First-principles data

Crystal	Symmetry	Method	Result
CoPd2	Immm	r2SCAN+SOC	Co orbital moment for magnetization along the b axis 0.093 μB; mL(Co) with spins along the c direction 0.090 μB
B4 Ca1 Fe1	Cmmm, No. 65	r2SCAN+SOC	mL(Fe) with spins along the c direction 0.044 μB
V2MnCo9	P4/mmm	r2SCAN+SOC	m_orb(V) for M ∥ a -0.017 μB
LaCrIrO6	P-31c	r2SCAN+SOC	mL(Cr) with spins along the c direction -0.085 μB; Cr orbital magnetic moment (spin quantization axis along [1 −1 0]) -0.050 μB
Sc4Co2RuSn	R-3m	r2SCAN+SOC	mL(Co) with spins along the c direction 0.054 μB; m_orb(Co) for M ∥ a 0.054 μB
Co12 Y1	I4/mmm, No. 139	r2SCAN+SOC	mL(Y) with spins along the c direction -0.010 μB
E-phase Mg3Cr2Al18	-	r2SCAN+SOC	m_orb(Cr) for M ∥ a -0.004 μB
Pd2 Ta1 Ti3	P4/mmm, No. 123	r2SCAN+SOC	mL(Pd) with spins along the c direction 0.001 μB; m_orb(Pd) for M ∥ a -0.003 μB
CoAs	Pnma	r2SCAN+SOC	m_orb(Co) for M ∥ a 0.010 μB; Co orbital moment for magnetization along the b axis 0.007 μB
Cr1 Ir2 Ru1	Pmm2, No. 25	r2SCAN+SOC	mL(Cr) with spins along the c direction 0.050 μB; m_orb(Cr) for M ∥ a 0.061 μB
Fe2 Ge1 Pt1	P4/mmm, No. 123	r2SCAN+SOC	mL(Pt) with spins along the c direction -0.001 μB; m_orb(Pt) for M ∥ a 0.040 μB
Co2 Zn1 Zr1	Fm-3m, No. 225	r2SCAN+SOC	mL(Co) with spins along the c direction 0.052 μB; m_orb(Co) for M ∥ a 0.053 μB
Fe6ZnInN2	R-3m	r2SCAN+SOC	m_orb(In) for M ∥ a 0.000 μB
Mn3 Nb2 Ni1	R-3m, No. 166	r2SCAN+SOC	orbital moment of Nb with magnetisation in the [0.50 1 0.10] direction -0.007 μB; orbital moment of Ni with magnetisation in the [0.50 1 0.10] direction 0.009 μB
TaFe2Ru	P4mm	r2SCAN+SOC	m_orb(Ta) for M ∥ a -0.025 μB
Co1 Fe4 Rh1 Si2	P-4m2, No. 115	r2SCAN+SOC	mL(Co) with spins along the c direction 0.035 μB